DFT results

Within r2SCAN+rVV10, monoclinic ScCu<sub>3</sub>In<sub>2</sub>O<sub>6</sub> in C2/m is found to have a volume of the conventional unit cell (24 atoms) of 318.3 Å³. Within DFT-r2SCAN, cubic RuRhP in F-43m is found to have a cell volume V of 167.5 Å³ and a number of atoms in the cell of 12. rhombohedral Ga<sub>2</sub>ZnO<sub>4</sub> in R3m was studied in DFT-PBE, where its volume of the conventional unit cell (hexagonal axes) equals 234.0 Å³, its number of formula units Z equals 3 and its volume per atom equals 11.14 Å³. Within DFT-HSE06, orthorhombic Au<sub>2</sub>SnGeTe<sub>4</sub> in Fmm2 is found to have a volume of the conventional unit cell (32 atoms) of 1030 Å³. Within DFT-r2SCAN, rhombohedral GaCr(BO<sub>3</sub>)<sub>2</sub> in R-3 is found to have a unit cell volume (hexagonal axes, Z = 3) of 258.9 Å³. Within rev-vdW-DF2, orthorhombic ZrV<sub>2</sub>C in Cmcm is found to have a unit cell volume of 203.8 Å³, a number of atoms in the cell of 16 and a volume per atom of 12.73 Å³. Tl3VS4 in I-43m was studied in RPBE, where its unit-cell volume equals 494.7 Å³ and its number of formula units Z equals 2. monoclinic Cu<sub>3</sub>TaO<sub>4</sub> in C2/c was studied in DFT-r2SCAN, where its volume of the conventional unit cell equals 2082 Å³ and its number of formula units Z equals 20. Within DFT-PBEsol, TlLa2VMo2O12 in C2/c is found to have a unit cell volume of 1036 Å³ and a number of formula units Z of 4. Within SevenNet-0 (machine-learned potential), monoclinic HfZrTiNi<sub>4</sub>As<sub>4</sub> in Pm is found to have a volume of the conventional unit cell of 173.4 Å³ and a number of atoms in the cell of 11. Within DFT-r2SCAN, monoclinic MgPdCu<sub>2</sub>AgBi in Cm is found to have a cell volume V of 204.4 Å³ and a number of atoms in the cell of 12. monoclinic Ga<sub>4</sub>P<sub>3</sub>As in Cm was studied in DFT (LDA), where its cell volume V equals 324.8 Å³, its number of formula units Z equals 2 and its volume per atom equals 20.30 Å³. HfTi2Mo3N6 in P3m1 was studied in SCAN, where its unit-cell volume (Z = 1) equals 121.7 Å³ and its volume per atom equals 10.14 Å³. Within r2SCAN+rVV10, tetragonal CrMoIr<sub>8</sub> in P4/m is found to have a cell volume V (Z = 1) of 140.5 Å³. Within DFT-PBE, trigonal titanium(IV) oxide in P3<sub>2</sub>21 is found to have a unit cell volume (Z = 3) of 181.5 Å³ and a volume per atom of 20.17 Å³. monoclinic YAl<sub>2</sub>InN<sub>4</sub> in P2/m was studied in WC, where its unit cell volume equals 87.88 Å³, its number of formula units Z equals 1 and its volume per atom equals 10.99 Å³.